DFT results

Task: estimate the GGA-PBE result for VZn2 (Fd-3m).
Answer: atomic volume 13.8 A^3/atom

Q: What does HSE06+D3 give for orthorhombic PtGeS₃ (Pmma, no. 51)?
A: The atomic volume is 20.4 A^3/atom.

Q: What does r²SCAN give for cubic Ba₂OsH₆ (Fm3̄m, no. 225)?
A: The D_calc is 5.98 g/cm3 and the crystal binding energy relative to isolated atoms is 3.56 eV per atom.

Task: estimate the r²SCAN result for PrAu4Zn2 (I4/mmm).
Answer: D_calc 13.39 g/cm3, energy above the convex hull of competing phases -31 meV/atom and total DOS at the Fermi energy 0.45 per eV per atom

Task: estimate the PBE+D3(BJ) result for a sheet of Mo2VS4Se2 (Cm) (2 layers).
Answer: cleavage energy Ecl 0.62 J m⁻²

Task: estimate the GGA-PBE result for Sr4SeO3 (Pm-3m) (remark: doubtful: the cell and its end members may not have kept one structure).
Answer: enthalpy of mixing ΔH_mix from the Fm3̄m end members SrO and SrSe 315.9 meV/atom

Task: estimate the r²SCAN result for trigonal Co₂Si₂O₇ (P3̄1m, no. 162).
Answer: D_calc 3.90 g/cm3, energy above the convex hull of competing phases 95 meV/atom and crystal binding energy relative to isolated atoms 5.67 eV per atom

Q: What does r²SCAN give for tetragonal CsZn₄As₃ (P4/mmm, no. 123)?
A: The D_calc is 5.51 g/cm3.